Calculated properties

With GGA-PBEsol, we obtain for W2Ga2Al7 in C2/m a θD from elastic constants of 358.1 K.
With SevenNet-l3i5 (machine-learned potential), we obtain for ZrTiSi₂ in P2₁/m, #11 a θD from elastic constants of 502.7 K.
With r²SCAN, we obtain for Hf₃N₄ in C2/m, #12 a θD from elastic constants of 493.8 K.
With HSE, we obtain for Sc₂HfAu in P4/mmm, #123 a θD from elastic constants of 285.5 K.
With GGA-PBEsol, we obtain for SrGeF in R3̄m, #166 a θD from elastic constants of 330.4 K.